DFT results

r2SCAN meta-GGA predicts that zinc-blende ZnS in F-43m has a unit-cell volume (8 atoms) of 155.3 Å³.
DFT (PBEsol) gives InAl3N3Sb in Pm a unit-cell volume (8 atoms) of 128.5 Å³ and a volume per atom of 16.06 Å³.
PET-OMAD-S (machine-learned potential) predicts that TiB in Pnma has a unit-cell volume of 83.23 Å³, a number of atoms in the cell of 8 and a volume per atom of 10.40 Å³.
r2SCAN meta-GGA gives Sr7CaPd2O12 in R32 a unit-cell volume (hexagonal axes) of 956.3 Å³, a number of formula units Z of 3 and a volume per atom of 14.49 Å³.
DFT (PBEsol) predicts that RuNiSi2 in P21 has a unit-cell volume of 95.68 Å³, a number of atoms in the cell of 8 and a volume per atom of 11.96 Å³.
mBEEF gives GeSiC2 in P-4m2 a unit-cell volume of 43.89 Å³ and a number of formula units Z of 1.
BEEF-vdW predicts that AsSe3S2F in P1 (remark: doubtful: it relaxed to a cell whose proportions differ from the given one's by over 8%) has a unit-cell volume (Z = 1) of 211.0 Å³ and a volume per atom of 30.14 Å³.
r2SCAN meta-GGA predicts that SiO2 in I41/amd has a unit-cell volume of 102.4 Å³, a number of atoms in the cell of 12 and a volume per atom of 8.529 Å³.
r2SCAN meta-GGA gives KIr3Ga2 in P6/mmm a unit-cell volume (6 atoms) of 105.9 Å³ and a volume per atom of 17.65 Å³.
r2SCAN meta-GGA predicts that Mn2CuGa in P4/mmm (remark: doubtful) has a unit-cell volume of 55.85 Å³ and a number of atoms in the cell of 4.
DFT (PBEsol) gives ordered Sr0.2Ca0.8Ag in P4/mmm a unit-cell volume of 249.8 Å³ and a number of atoms in the cell of 10.
r2SCAN meta-GGA gives ordered Cs0.5Li1.5Pt3 in P6/m a unit-cell volume (10 atoms) of 192.1 Å³.
HSE06 hybrid DFT gives Ti4Fe in I4/m a unit-cell volume of 152.9 Å³ and a number of atoms in the cell of 10.
r²SCAN+rVV10 gives Cu2C3N6H6Br2 in P21/m a unit-cell volume of 444.2 Å³ and a number of atoms in the cell of 38.
EAM (force field) predicts that AgCu2Al in Fm-3m has a unit-cell volume of 231.8 Å³, a number of atoms in the cell of 16 and a volume per atom of 14.49 Å³.
SevenNet-0 (machine-learned potential) gives TaTi4CN4 in P3m1 a unit-cell volume (10 atoms) of 102.6 Å³.
r²SCAN+rVV10 gives Cs2Zn3S4 in Ibam a unit-cell volume of 902.5 Å³ and a number of formula units Z of 4.
DFT-LDA gives Ru3Co in Pmm2 a unit-cell volume (Z = 1) of 49.57 Å³.
DFT (PBEsol) predicts that β-CuI in P63mc has a unit-cell volume of 105.0 Å³, a number of formula units Z of 2 and a volume per atom of 26.24 Å³.
GFN1-xTB (tight binding) predicts that ordered Ga0.75Al0.25N in P-43m has a unit-cell volume (8 atoms) of 102.0 Å³ and a volume per atom of 12.75 Å³.
r2SCAN meta-GGA predicts that NaErTi2O6 in Pmc21 has a unit-cell volume of 218.4 Å³ and a number of formula units Z of 2.
r²SCAN+rVV10 predicts that RhIrBi6 in P-1 has a unit-cell volume (8 atoms) of 216.3 Å³.
PET-OMat-S (machine-learned potential) predicts that paraelectric LiNbO3 has a unit-cell volume (hexagonal axes, 30 atoms) of 331.8 Å³ and a volume per atom of 11.06 Å³.
vdW-DF2 gives Ir2Ni in P-3m1 a unit-cell volume of 43.98 Å³ and a number of atoms in the cell of 3.
r²SCAN+rVV10 predicts that Ge5Te4Se in I4/mmm has a unit-cell volume of 507.2 Å³ and a number of formula units Z of 2.
MACE-MPA-0 (machine-learned potential) gives AlBSb2 in P-4m2 a unit-cell volume of 95.06 Å³ and a number of formula units Z of 1.
PBE+D3(BJ) predicts that SnBi2Sb2Te7 in P-3m1 has a unit-cell volume (12 atoms) of 387.1 Å³.
DFT-LDA predicts that Ti6Ga2N in P-3m1 has a unit-cell volume (9 atoms) of 125.8 Å³.
r2SCAN meta-GGA gives Fe4AlGeSi4 in P4/mmm a unit-cell volume (10 atoms) of 119.1 Å³.
rev-vdW-DF2 gives ZrSn2Se6 in P-3m1 a unit-cell volume of 239.4 Å³ and a number of formula units Z of 1.
r2SCAN meta-GGA predicts that UAu2Al2 in Cmme (remark: not the ground state; doubtful) has a unit-cell volume of 397.4 Å³ and a number of atoms in the cell of 20.
DFT (PBE) gives Sc4AlInN6 in Cmmm a unit-cell volume of 271.9 Å³ and a number of atoms in the cell of 24.